CsO (space group No. 139) was studied in r2SCAN+U, where its cell volume (4 atoms) equals 113.8 Å³.
Within r2SCAN, RuAl2 (space group I4/mmm) is found to have a cell volume (Z = 2) of 82.32 Å³ and a volume per atom of 13.72 Å³.
Ac4Re6O19 (space group No. 197) was studied in r2SCAN, where its cell volume (58 atoms) equals 775.5 Å³ and its volume per atom equals 13.37 Å³.
Na2ReO4 (space group No. 139) was studied in r2SCAN, where its cell volume equals 175.3 Å³ and its number of formula units Z equals 2.
Within MS-PBEl, Nowotny–Juza LiZnAs is found to have a cell volume (12 atoms) of 208.4 Å³.
Within PET-OMat-S (machine-learned potential), TiTa3B4 (space group No. 25) is found to have a cell volume of 89.38 Å³ and a number of atoms in the cell of 8.
Mg2HgN2 (space group No. 12) was studied in HSE06, where its cell volume equals 297.8 Å³, its number of formula units Z equals 4 and its volume per atom equals 14.89 Å³.
Within BEEF-vdW, rock-salt YbAs is found to have a cell volume of 203.0 Å³, a number of formula units Z of 4 and a volume per atom of 25.37 Å³.
Within PBEsol, Zn3SeTe2 (space group No. 156) is found to have a cell volume of 313.0 Å³ and a number of formula units Z of 2.
Within PBEsol, MgCu2Ga (space group C2/m) is found to have a cell volume of 110.5 Å³ and a number of atoms in the cell of 8.
BaYPd10 (space group No. 47) was studied in r2SCAN, where its cell volume equals 222.5 Å³ and its number of formula units Z equals 1.
TaVMo2B4 (space group No. 8) was studied in r2SCAN, where its cell volume equals 163.8 Å³ and its number of formula units Z equals 2.
Within PBEsol, SnOS (space group No. 198) is found to have a cell volume (Z = 4) of 188.0 Å³.
BaThI6 (space group No. 163) was studied in r2SCAN+rVV10, where its cell volume (16 atoms) equals 777.6 Å³.
ScCr2Te4 (space group No. 12) was studied in SevenNet-0 (machine-learned potential), where its cell volume (14 atoms) equals 369.5 Å³.
Within r2SCAN, LaPd3S4 (space group No. 223) is found to have a cell volume of 309.9 Å³ and a number of atoms in the cell of 16.